Within r2SCAN, rhombohedral AlF6Ir (space group R-3) is found to have an rms atomic displacement of aluminum per Cartesian direction at 298 K of 0.071 angstrom, an rms atomic displacement of iridium per Cartesian direction at 298 K of 0.064 angstrom and an rms atomic displacement of fluorine per Cartesian direction at 298 K of 0.094 angstrom.
Within r2SCAN, rhombohedral As2CaGa2 (space group R-3m) is found to have an rms atomic displacement of calcium per Cartesian direction at 298 K of 0.101 angstrom, an rms atomic displacement of gallium per Cartesian direction at 298 K of 0.094 angstrom and an rms atomic displacement of arsenic per Cartesian direction at 298 K of 0.085 angstrom.
triclinic FeMnO6Ti2 (space group P1) was studied in r2SCAN+U, where its rms atomic displacement of manganese per Cartesian direction at 298 K equals 0.078 angstrom, its rms atomic displacement of iron per Cartesian direction at 298 K equals 0.075 angstrom, its rms atomic displacement of titanium per Cartesian direction at 298 K equals 0.066 angstrom and its rms atomic displacement of oxygen per Cartesian direction at 298 K equals 0.076 angstrom.
2H-S2W (space group P6_3/mmc) was studied in r2SCAN+rVV10, where its rms atomic displacement of tungsten per Cartesian direction at 298 K equals 0.061 angstrom and its rms atomic displacement of sulfur per Cartesian direction at 298 K equals 0.072 angstrom.